DFT results

crystal, symmetry, functional, result
AlGaAsSb, Cm, PET-MAD-S 1.6 (machine-learned potential), unit-cell volume 414.2 Å³; number of atoms in the cell 16
Ni₅La₉O₁₉, Pmma, r2SCAN meta-GGA, unit-cell volume 866.6 Å³; number of atoms in the cell 66; volume per atom 13.13 Å³
CoMnY₄Si₄, P2₁/m, r2SCAN meta-GGA, unit-cell volume (Z = 2) 391.0 Å³; volume per atom 19.55 Å³
NiCoRu₄Ta₂, P4/mmm, r2SCAN meta-GGA, unit-cell volume 109.7 Å³; number of formula units Z 1